DFT results

Crystal & Symmetry & System & Functional & Relative contribution of four-phonon processes to the scattering of heat-carrying modes at 300 K, from the Boltzmann transport equation with HSE06 [%] & Λ_50 at 300 K (phonon BTE, HSE06) [nm] \\
\hline
InSbTe₃ & R3m & temperature: 300 & HSE06+D3 & 8.8 & 9.7 \\